Computed values

formula & space group & method & remark & B/G ratio & speed of sound (longitudinal) [km s⁻¹] & speed of sound (transverse waves) [km s⁻¹] & average sound velocity [km s⁻¹] & Debye temperature (Θ$_D$) [K] & minimum lattice thermal conductivity κ$_{min}$ [W m-1 K-1] \\
\hline
CsK$_2$PdF$_5$ (cesium potassium palladium fluoride) & P4/mbm & DFT (r2SCAN) & - & 1.95 & 3.60 & 1.99 & 2.21 & 249 & 0.60 \\
La-Zn-Al compound La$_3$ZnAl$_2$ & P4/mmm & DFT (r2SCAN) & metallic, and in good metals electrons carry most of the heat & 1.78 & 3.98 & 2.26 & 2.51 & 248 & 0.52 \\
Y$_2$MgCoC (yttrium magnesium cobalt carbide) & P4/mmm & DFT (r2SCAN) & metallic, and in good metals electrons carry most of the heat & 1.57 & 5.76 & 3.38 & 3.75 & 418 & 0.98 \\
Sc-Ti-In compound Sc$_4$TiIn$_5$ & P4/mmm & DFT (r2SCAN) & metallic, and in good metals electrons carry most of the heat & 1.56 & 4.79 & 2.82 & 3.12 & 334 & 0.75 \\
Hf-Pd-Au-Al compound Hf$_3$Pd$_2$AuAl$_3$ & P-62m & DFT (r2SCAN) & metallic, and in good metals electrons carry most of the heat & 2.81 & 4.57 & 2.25 & 2.52 & 288 & 0.74 \\
MnFeSi$_2$ (manganese iron silicide) & P2$_1$ & DFT (r2SCAN) & metallic, and in good metals electrons carry most of the heat & 1.64 & 7.57 & 4.40 & 4.88 & 646 & 1.8 \\
MnCoGe & P-62m & DFT (r2SCAN) & metallic, and in good metals electrons carry most of the heat & 2.41 & 5.33 & 2.76 & 3.09 & 389 & 1.1 \\
C$_2$H$_2$KN$_9$ & P2$_1$/c & r²SCAN+rVV10 & - & 2.95 & 3.99 & 1.93 & 2.17 & 286 & 0.86 \\
Ca2YWO6 & P21/c & r²SCAN+U & - & 2.13 & 6.51 & 3.50 & 3.91 & 495 & 1.4 \\
Sr-Pt-Ga compound SrPt$_4$Ga$_6$ & P-6m2 & DFT (r2SCAN) & metallic, and in good metals electrons carry most of the heat & 3.37 & 4.06 & 1.87 & 2.11 & 242 & 0.65 \\
ordered Mg$_{4.5}$Zn$_{0.5}$In & P4/mmm & DFT (r2SCAN) & metallic, and in good metals electrons carry most of the heat & 1.97 & 4.79 & 2.63 & 2.94 & 315 & 0.73 \\
NiPtGeO6 & P-31c & r²SCAN+U & metallic, and in good metals electrons carry most of the heat & 2.03 & 5.99 & 3.27 & 3.64 & 499 & 1.5 \\
AsP$_3$O$_9$ & Cc & DFT (r2SCAN) & - & 1.34 & 4.68 & 2.86 & 3.16 & 402 & 1.1 \\
Pd$_4$InSb$_{12}$ (palladium indium antimonide) & Im-3 & r²SCAN+rVV10 & metallic, and in good metals electrons carry most of the heat & 3.05 & 3.88 & 1.85 & 2.08 & 211 & 0.49 \\
AgMnPO$_4$ & P-1 & r²SCAN+U & - & 3.11 & 5.01 & 2.37 & 2.67 & 344 & 1.0 \\
Y3CrAl3Si2 & P-62m & DFT (r2SCAN) & metallic, and in good metals electrons carry most of the heat & 1.26 & 6.61 & 4.11 & 4.53 & 500 & 1.1 \\